According to r²SCAN, TcWK2O6 (#187) has a conventional cell volume (Z = 2) of 272.2 Å³.

According to r²SCAN, RbNbO3 (P63mc) has a volume of the unit cell of 302.6 Å³ and a number of formula units Z of 4.

At the GGA-PBEsol level, SnPb3Se2Te2 (Fmm2) shows a volume of the conventional unit cell of 988.8 Å³ and a number of atoms in the cell of 32.

At the r²SCAN level, WTiGeSi3 (#99) shows a unit cell volume of 84.65 Å³ and a number of atoms in the cell of 6.

According to r2SCAN+rVV10, As2O3 (#43) has a unit cell volume (80 atoms) of 1280 Å³ and a volume per atom of 16.00 Å³.

According to r²SCAN, CaZnS2O8 (#12) has a volume of the unit cell (24 atoms) of 295.7 Å³ and a volume per atom of 12.32 Å³.

At the r²SCAN level, NbTa3C4 (#123) shows a unit-cell volume of 89.12 Å³, a number of formula units Z of 1 and a volume per atom of 11.14 Å³.

At the PBE+D3(BJ) level, LaLuTe6 (#38) shows a unit cell volume (Z = 2) of 475.0 Å³ and a volume per atom of 29.69 Å³.

According to GGA-PBE, InAgS2 (#43) (remark: doubtful: it relaxed to a cell whose proportions differ from the given one's by over 8%) has a volume of the unit cell of 807.3 Å³ and a number of formula units Z of 8.

According to Stillinger-Weber (force field), ordered ZnSe0.5Te0.5 (#115) has a unit cell volume (4 atoms) of 102.6 Å³ and a volume per atom of 25.64 Å³.

At the GGA-PBEsol level, Ti3S (#129) shows a cell volume (Z = 2) of 126.1 Å³ and a volume per atom of 15.76 Å³.

According to r²SCAN, WUB4 (#55) has a volume of the unit cell (24 atoms) of 254.2 Å³ and a volume per atom of 10.59 Å³.

At the GGA-PBE level, Al20Ti2La (#227) shows a cell volume V (184 atoms) of 3213 Å³ and a volume per atom of 17.46 Å³.

At the PET-MAD-S 1.6 (machine-learned potential) level, cubic Na3Sb (Fm-3m) shows a unit-cell volume of 411.4 Å³ and a number of atoms in the cell of 16.

According to r2SCAN+D3(BJ), TeOS (#11) has a unit-cell volume (6 atoms) of 112.9 Å³.

According to PET-MAD-S 1.6 (machine-learned potential), SnPbCs2I6 (#123) has a cell volume V of 497.2 Å³ and a number of atoms in the cell of 10.

According to MACE-MPA-0 (machine-learned potential), HfNb3O8 (Immm) has a volume of the unit cell (24 atoms) of 297.7 Å³.

At the rev-vdW-DF2 level, Pt2SnHfSe8 (#10) shows a conventional cell volume (Z = 1) of 282.2 Å³.

According to r²SCAN, Ir2Nb2Ca (#139) has a volume of the unit cell (Z = 2) of 205.9 Å³.

At the r²SCAN level, Co2FeTi (#225) shows a cell volume (16 atoms) of 197.4 Å³.

According to DFT-LDA, Zn2CuTi3 (#99) has a volume of the conventional unit cell of 84.63 Å³ and a number of atoms in the cell of 6.

According to DFT-LDA, PbSb (#194) has a cell volume V of 120.4 Å³ and a number of formula units Z of 2.

At the GGA-PBEsol level, Rb2PdOSe (Imm2) shows a cell volume of 233.6 Å³ and a number of formula units Z of 2.

According to r2SCAN+rVV10, Mo2Te3Se (P63/mmc) has a unit cell volume (24 atoms) of 588.7 Å³ and a volume per atom of 24.53 Å³.